r2SCAN run on RhIn5 [I4/mcm] finished: cohesive energy of the solid = 3.16 eV atom⁻¹, density of states at the Fermi level = 0.39 per eV per atom, γ_bare = 5.52 mJ/(mol K²), crystal density = 8.32 g/cm^3
r2SCAN run on TiWMoMn [F-43m] finished: cohesive energy of the solid = 5.43 eV atom⁻¹, density of states at the Fermi level = 0.53 per eV per atom, γ_bare = 5.00 mJ/(mol K²), crystal density = 10.92 g/cm^3, SOC-corrected formation energy = -0.041 eV atom⁻¹
r2SCAN run on NiPd [Pmma] finished: cohesive energy of the solid = 4.32 eV atom⁻¹, density of states at the Fermi level = 1.01 per eV per atom, γ_bare = 4.78 mJ/(mol K²), crystal density = 10.53 g/cm^3
r2SCAN run on V2Al3 [C2/m] finished: cohesive energy of the solid = 4.30 eV atom⁻¹, density of states at the Fermi level = 0.32 per eV per atom, γ_bare = 3.80 mJ/(mol K²), crystal density = 4.24 g/cm^3
r2SCAN run on Ce3Ag4Ge4 [Immm] finished: cohesive energy of the solid = 4.10 eV atom⁻¹, density of states at the Fermi level = 0.44 per eV per atom, γ_bare = 11.3 mJ/(mol K²), crystal density = 7.98 g/cm^3
r2SCAN run on ZrPdGa2 [Cmcm] finished: cohesive energy of the solid = 4.59 eV atom⁻¹, density of states at the Fermi level = 0.46 per eV per atom, γ_bare = 4.36 mJ/(mol K²), crystal density = 8.38 g/cm^3
r2SCAN run on Cr6Rh5Pt [Immm] finished: cohesive energy of the solid = 4.69 eV atom⁻¹, density of states at the Fermi level = 1.00 per eV per atom, γ_bare = 28.2 mJ/(mol K²), crystal density = 10.3 g/cm^3, SOC-corrected formation energy = -0.205 eV atom⁻¹
r2SCAN run on Ta2NbMn9 [P1] finished: cohesive energy of the solid = 4.29 eV atom⁻¹, density of states at the Fermi level = 0.77 per eV per atom, γ_bare = 21.7 mJ/(mol K²), crystal density = 9.34 g/cm^3, SOC-corrected formation energy = -0.010 eV atom⁻¹
r2SCAN run on CrNi2Rh [P4/mmm] finished: cohesive energy of the solid = 4.60 eV atom⁻¹, density of states at the Fermi level = 1.20 per eV per atom, γ_bare = 11.36 mJ/(mol K²), crystal density = 9.46 g/cm^3
r2SCAN run on Cr4Rh3Ir2 [C2/m] finished: cohesive energy of the solid = 5.11 eV atom⁻¹, density of states at the Fermi level = 0.84 per eV per atom, γ_bare = 17.73 mJ/(mol K²), crystal density = 12.2 g/cm^3, SOC-corrected formation energy = -0.169 eV atom⁻¹
r2SCAN run on In4GaSn [P4/mmm] finished: cohesive energy of the solid = 2.52 eV atom⁻¹, density of states at the Fermi level = 0.44 per eV per atom, γ_bare = 6.24 mJ/(mol K²), crystal density = 7.10 g/cm^3, SOC-corrected formation energy = 0.093 eV atom⁻¹
r2SCAN run on ScHfZr6 [Amm2] finished: cohesive energy of the solid = 5.57 eV atom⁻¹, density of states at the Fermi level = 0.65 per eV per atom, γ_bare = 12.24 mJ/(mol K²), crystal density = 6.84 g/cm^3, SOC-corrected formation energy = -0.002 eV atom⁻¹
r2SCAN run on ZnIn8Sn2 [C2/m] finished: cohesive energy of the solid = 2.40 eV atom⁻¹, density of states at the Fermi level = 0.39 per eV per atom, γ_bare = 10.1 mJ/(mol K²), crystal density = 7.16 g/cm^3, SOC-corrected formation energy = 0.072 eV atom⁻¹
r2SCAN run on V4Zn5 [I4/mmm] finished: cohesive energy of the solid = 2.98 eV atom⁻¹, density of states at the Fermi level = 0.55 per eV per atom, γ_bare = 11.70 mJ/(mol K²), crystal density = 7.13 g/cm^3
r2SCAN run on MnFe3Al4 [P4/mmm] finished: cohesive energy of the solid = 4.21 eV atom⁻¹, density of states at the Fermi level = 0.40 per eV per atom, γ_bare = 7.52 mJ/(mol K²), crystal density = 5.26 g/cm^3
r2SCAN run on ordered ScHf0.25Zr0.75 [Pmn2_1] finished: cohesive energy of the solid = 4.94 eV atom⁻¹, density of states at the Fermi level = 1.22 per eV per atom, γ_bare = 5.74 mJ/(mol K²), crystal density = 5.50 g/cm^3, SOC-corrected formation energy = 0.006 eV atom⁻¹
r2SCAN run on MgIn2Sn [P4/mmm] finished: cohesive energy of the solid = 2.46 eV atom⁻¹, density of states at the Fermi level = 0.45 per eV per atom, γ_bare = 4.28 mJ/(mol K²), crystal density = 6.26 g/cm^3, SOC-corrected formation energy = -0.019 eV atom⁻¹
r2SCAN run on Ce2C3 [I-43d] finished: cohesive energy of the solid = 6.53 eV atom⁻¹, density of states at the Fermi level = 0.70 per eV per atom, γ_bare = 8.25 mJ/(mol K²), crystal density = 7.08 g/cm^3 [observed: density = 6.969 g/cm³ (X-ray density)]
r²SCAN+rVV10 run on Ba2SnTeSe5 [Cmc2_1] finished: cohesive energy of the solid = 3.87 eV atom⁻¹, density of states at the Fermi level = 0.12 per eV per atom, γ_bare = 2.61 mJ/(mol K²), crystal density = 5.43 g/cm^3, SOC-corrected formation energy = -1.209 eV atom⁻¹
r2SCAN run on LaYCo2Si2 [P4mm] finished: cohesive energy of the solid = 5.14 eV atom⁻¹, density of states at the Fermi level = 0.36 per eV per atom, γ_bare = 5.16 mJ/(mol K²), crystal density = 5.89 g/cm^3
r2SCAN run on Ti4Mn5Al [P4/mmm] finished: cohesive energy of the solid = 4.02 eV atom⁻¹, density of states at the Fermi level = 0.80 per eV per atom, γ_bare = 18.9 mJ/(mol K²), crystal density = 5.90 g/cm^3
r2SCAN run on Yb2In [Pnma] finished: cohesive energy of the solid = 2.64 eV atom⁻¹, density of states at the Fermi level = 1.49 per eV per atom, γ_bare = 10.56 mJ/(mol K²), crystal density = 8.77 g/cm^3, SOC-corrected formation energy = -0.503 eV atom⁻¹
r2SCAN run on VMnAl [P3m1] finished: cohesive energy of the solid = 4.15 eV atom⁻¹, density of states at the Fermi level = 0.23 per eV per atom, γ_bare = 1.62 mJ/(mol K²), crystal density = 5.36 g/cm^3
r2SCAN run on TlTi5Se8 [C2/m] finished: cohesive energy of the solid = 4.55 eV atom⁻¹, density of states at the Fermi level = 0.35 per eV per atom, γ_bare = 11.3 mJ/(mol K²), crystal density = 5.86 g/cm^3, SOC-corrected formation energy = -1.273 eV atom⁻¹
r2SCAN run on CaIn5 [Cmmm] finished: cohesive energy of the solid = 2.61 eV atom⁻¹, density of states at the Fermi level = 0.40 per eV per atom, γ_bare = 5.70 mJ/(mol K²), crystal density = 6.52 g/cm^3
r2SCAN run on Ti2MnGa [P4/mmm] finished: cohesive energy of the solid = 4.23 eV atom⁻¹, density of states at the Fermi level = 0.29 per eV per atom, γ_bare = 2.72 mJ/(mol K²), crystal density = 6.44 g/cm^3
r2SCAN run on Cr3CoRh4 [I4/mmm] finished: cohesive energy of the solid = 4.73 eV atom⁻¹, density of states at the Fermi level = 0.83 per eV per atom, γ_bare = 15.60 mJ/(mol K²), crystal density = 9.81 g/cm^3
r2SCAN run on GeP3 [R-3m] finished: cohesive energy of the solid = 3.48 eV atom⁻¹, density of states at the Fermi level = 0.20 per eV per atom, γ_bare = 1.88 mJ/(mol K²), crystal density = 3.78 g/cm^3
r2SCAN run on YbMnSb2 [P4/nmm] finished: cohesive energy of the solid = 3.29 eV atom⁻¹, density of states at the Fermi level = 0.42 per eV per atom, γ_bare = 4.00 mJ/(mol K²), crystal density = 7.90 g/cm^3, SOC-corrected formation energy = -0.704 eV atom⁻¹
r2SCAN run on In6Bi [R-3] finished: cohesive energy of the solid = 2.37 eV atom⁻¹, density of states at the Fermi level = 0.46 per eV per atom, γ_bare = 7.63 mJ/(mol K²), crystal density = 7.66 g/cm^3, SOC-corrected formation energy = 0.013 eV atom⁻¹
r2SCAN run on AgIn8 [I4/mmm] finished: cohesive energy of the solid = 2.43 eV atom⁻¹, density of states at the Fermi level = 0.43 per eV per atom, γ_bare = 9.18 mJ/(mol K²), crystal density = 7.60 g/cm^3
r2SCAN run on TaCoNiPt [Pmmm] finished: cohesive energy of the solid = 6.15 eV atom⁻¹, density of states at the Fermi level = 0.18 per eV per atom, γ_bare = 1.72 mJ/(mol K²), crystal density = 15.53 g/cm^3, SOC-corrected formation energy = -0.398 eV atom⁻¹